Simulation summary

revM06 predicts that cubic AlTlCs2Cl6 (space group Fm-3m) has a calculated Eg of 6.4 eV.
HSEsol predicts that Ba2V3O9 (space group P21) has a total magnetic moment per atom of 0.1 μB per atom.
r²SCAN predicts that monoclinic Zn4CuNi (space group C2/m) has a calculated Eg of 0.0 eV.
r²SCAN+rVV10 gives trigonal BiZn2KRbAs (space group P3m1) a formation energy per atom of -0.4 eV per atom.
r²SCAN gives monoclinic Ni4Pu (space group C2/m) a DOS at the Fermi level of 0.97 per eV per atom.
r²SCAN gives a neutral In vacancy in Ba3Zn5In2O11 (space group F-43m) (In-rich) a formation energy before relaxation of 9.95 eV.
r²SCAN gives orthorhombic Cr2Zr (space group Cmcm) a bulk elastic modulus of 81 GPa. Experiment gives Cr2Zr (C15, Fd-3m) a bulk modulus of 162 GPa.
GGA-PBEsol predicts that orthorhombic Li3SbTe4 (space group Cmmm) has a formation energy per atom of -0.5 eV per atom.
r²SCAN+rVV10 predicts that amorphous Si53B25Sr22 oxynitride with 42% N (remark: a learned potential made the glass) has a longitudinal acoustic velocity of 5.96 km/s and a shear-wave velocity VS of 3.33 km/s.
r²SCAN gives tetragonal Zn4Cu2Sr (space group I4/mmm) a size of the Cu NMR quadrupolar coupling CQ of 8.84 MHz, a frequency of the uppermost Cu NQR line of 4.42 MHz, an EFG Vzz (Zn) of 2.58 ×10²¹ V/m², a ηQ(Zn) of 0.73, a size of the Zn NMR quadrupolar coupling CQ of 7.60 MHz and a frequency of the uppermost Zn NQR line of 2.10 MHz.
r²SCAN predicts that triclinic Sm2B4O9(101) (space group P-1) has a specific surface energy of 0.9 J/m².
PBEsol+DMFT predicts that monoclinic CoGe2(100) (space group C2/m) (3.6 Å film) has a maximum dynamically screened moment of a d shell in the paramagnetic state of 0.102 μB, a max. d-shell μ_inst of 1.369 μB and an effective mass enhancement of 1.191.